DFT results

With HSE, we obtain for Li2HgSiSe4 (space group I-42m) a cell volume (Z = 2) of 383.8 Å³.
Calculations on B2NP (space group P3m1) with PET-OMat-S (machine-learned potential) yield a cell volume (4 atoms) of 35.20 Å³.